{"compound": "NbAg₃O₄", "space_group": "Imm2, no. 44", "method": "PBEsol", "unit cell volume (Z = 2) [Å³]": 268.5, "volume per atom [Å³]": 16.78}